DFT results

BaSr₂P₂O₈ (R3̄m) by DFT (r2SCAN) => S_vib(50 K) 23 J/(mol K), S_vib(100 K) 83 J/(mol K), S_vib(200 K) 188 J/(mol K), S_vib(298 K) 273 J/(mol K), S_vib(600 K) 455 J/(mol K), S_vib(1000 K) 608 J/(mol K)
ordered Na₀.₂Li₀.₈F (Cmc2₁) by r2SCAN, harmonic => r²SCAN-calculated S_vib at 298 K 39.6 J/(mol K), highest zone-centre mode frequency from r²SCAN, neglecting LO–TO splitting 599 1/cm, softest unstable phonon frequency calculated with the r2SCAN functional (negative, or 0 if there is none) 0 1/cm, min ω_opt(Γ) (r2SCAN, < 0 if imaginary) 102 1/cm, mode-averaged phonon frequency ω_avg from the r2SCAN meta-GGA 330 1/cm, zero-point vibrational energy (ZPVE) from the r2SCAN meta-GGA 61.4 meV atom⁻¹
Ga₂Mg₄N (I4₁/amd) by DFT (r2SCAN) => E_hull 0.0 meV atom⁻¹, cohesive energy (E_coh) 2.91 eV per atom, Fermi-level density of states 0.11 per eV per atom, bare Sommerfeld coefficient 1.82 mJ/(mol K²), mass density 3.69 g/cm^3
InMgNa₂ (F4̄3m) by DFT (r2SCAN) => E_hull 12 meV atom⁻¹, cohesive energy (E_coh) 1.69 eV per atom, Fermi-level density of states 0.40 per eV per atom, bare Sommerfeld coefficient 3.76 mJ/(mol K²), mass density 3.03 g/cm^3